compound  space group  theory  remark  result
orthorhombic holmium nickel oxide  -  r2SCAN  4f levels left out  total magnetic moment without the 4f contribution 1 μB per formula unit; magnetization μ₀M without 4f moments 0.22 T
DyPaMoO6  P42nm  r2SCAN  -  total magnetic moment without the 4f contribution 2 μB per formula unit; magnetization μ₀M without 4f moments 0.19 T
PrMnSi2  Cmcm  r2SCAN  -  total magnetic moment without the 4f contribution 0.00 μB per formula unit
SmCo2In  #51  r2SCAN  -  total magnetic moment without the 4f contribution 0.00 μB per formula unit
praseodymium cuprate  #64  r2SCAN  -  total magnetic moment without the 4f contribution 0.00 μB per formula unit
Er6Co30P19  P-6  r2SCAN  -  total magnetic moment without the 4f contribution 8.81 μB per formula unit; magnetization μ₀M without 4f moments 0.16 T; P(EF) in % without 4f magnetic moments 24
Nd2MgRuO6  #14  r2SCAN  -  total magnetic moment without the 4f contribution 2 μB per formula unit; magnetization μ₀M without 4f moments 0.19 T
CsDyMnCl6  #149  r2SCAN+U+rVV10  -  total magnetic moment without the 4f contribution 5 μB per formula unit; magnetization μ₀M without 4f moments 0.19 T
Nd5CuBi3  P63/mcm  r2SCAN+rVV10  -  total magnetic moment without the 4f contribution 0.93 μB per formula unit; magnetization μ₀M without 4f moments 0.042 T; P(EF) in % without 4f magnetic moments 6